Simulation summary

crystal & symmetry & functional & remark & magnetic moment [μB/formula unit] \\
\hline
CrGaNiO4 & P4122, #91 & r2SCAN meta-GGA & - & 0.00 \\
CuSc3O & R-3c, #167 & r2SCAN+rVV10 & - & 0.00 \\
RuCrAs2 & Pmc21, #26 & SCAN & another spin order may be lower & 2.88 \\
Pb4VTaNb2Sb4 & I4mm, #107 & MGGAC & another spin order may be lower & 2.20 \\
Al2Co5FeV4 & I4/mmm, #139 & DFT (PBEsol) & another spin order may be lower & 6.30 \\
NbScS2 & P63/mmc, #194 & r2SCAN meta-GGA & - & 0.00 \\
Sn3Ag3Se8 & R-3m, #166 & r2SCAN+rVV10 & the magnetic order is undecided & 0.70 \\
Ag8BrCl & P4/nmm & rev-vdW-DF2 & - & 0.00 \\